CsIrSe2 [R3m] by r2SCAN => unit cell volume (hexagonal axes, Z = 3) 308.4 Å³
tetragonal Pb2SnHgTe4 [P4/mmm, No. 123] by PBEsol => unit cell volume (8 atoms) 250.4 Å³
CsCl-type ScRu by MACE-MPA-0 (machine-learned potential) => unit cell volume (Z = 1) 33.29 Å³, volume per atom 16.64 Å³
monoclinic HgZrS2 [C2/m, No. 12] by HSE06+D3 => unit cell volume (Z = 4) 382.6 Å³
monoclinic Na4CuO3 [Cc, No. 9] by r²SCAN+U => unit cell volume (Z = 4) 461.1 Å³
orthorhombic La2MoTe3O12 [Pnma, No. 62] by r2SCAN => unit cell volume 1179 Å³, number of atoms in the cell 72, volume per atom 16.37 Å³
orthorhombic Sr2Ag2AsPO8 [Amm2, No. 38] by r2SCAN => unit cell volume 409.6 Å³, number of atoms in the cell 28
hexagonal BaNi3Ga2 [P6/mmm, No. 191] by PBEsol => unit cell volume (6 atoms) 96.36 Å³, volume per atom 16.06 Å³
FeSi-type RuSi [P213] by vdW-DF-C09 => unit cell volume 105.1 Å³, number of formula units Z 4
trigonal InAlN2 [P3m1, No. 156] by LDA => unit cell volume 50.52 Å³, number of atoms in the cell 4, volume per atom 12.63 Å³
α-cristobalite SiO2 [P4_12_12, No. 92] by PBE+D3(BJ) => unit cell volume 149.4 Å³, number of atoms in the cell 12, volume per atom 12.45 Å³
cubic HfAuPtZn [F-43m, No. 216] by r2SCAN => unit cell volume 270.3 Å³, number of formula units Z 4
monoclinic In3BP2Sb2 [Cm, No. 8] by r2SCAN => unit cell volume (16 atoms) 412.2 Å³
monoclinic Zn2Sn2Bi3As [C2, No. 5] by PBEsol => unit cell volume 504.7 Å³, number of formula units Z 2
tetragonal NaMgSb [P4/nmm, No. 129] by PBEsol => unit cell volume 162.2 Å³, number of atoms in the cell 6, volume per atom 27.03 Å³
monoclinic Ta2WMo2 [C2/m, No. 12] by PBE => unit cell volume (10 atoms) 166.7 Å³
tetragonal HfAg [P4/nmm, No. 129] by HSE06 => unit cell volume 78.43 Å³, number of atoms in the cell 4
SiGe [P-3m1] by GFN1-xTB (tight binding) => unit cell volume 185.4 Å³, number of formula units Z 4, volume per atom 23.18 Å³
Sr4PbS5 [I4/m] by PET-OMat-S (machine-learned potential) => unit cell volume 554.6 Å³, number of atoms in the cell 20
monoclinic LiSbSeS [Cc, No. 9] by r2SCAN => unit cell volume 373.8 Å³, number of atoms in the cell 16
SrMnGeO5 [P-3m1] by r²SCAN+U => unit cell volume (Z = 2) 227.0 Å³
hexagonal PrZn3P3 [P6_3/mmc, No. 194] by r2SCAN => unit cell volume (14 atoms) 283.1 Å³
tetragonal YSc2AlN4 [P4/mmm, No. 123] by r2SCAN => unit cell volume 93.90 Å³, number of formula units Z 1
orthorhombic Zn [Fmmm, No. 69] by PET-MAD-S 1.6 (machine-learned potential) (remark: doubtful: it relaxed to a cell whose proportions differ from the given one's by over 8%) => unit cell volume (4 atoms) 60.78 Å³